First-principles data

ordered Mg₀.₅Cd₀.₅Te (No. 8), vacant Cd site (VCd), site 2a: 0.75 0 0.25; hybrid DFT (HSE06) (remark: further charges may be stable); transition level above valence band (+2/0): 0.56 eV; transition level below conduction band (+2/0): 1.83 eV; transition level above valence band (0/-1): 0.74 eV; transition level below conduction band (0/-1): 1.65 eV; transition level above valence band (-1/-2): 0.83 eV; transition level below conduction band (-1/-2): 1.56 eV
ordered Ga₀.₅Al₀.₅F₃ (No. 148), vacant F site (VF); hybrid DFT (HSE06) (remark: further charges may be stable); transition level above valence band (+1/-1): 6.58 eV; transition level below conduction band (+1/-1): 2.34 eV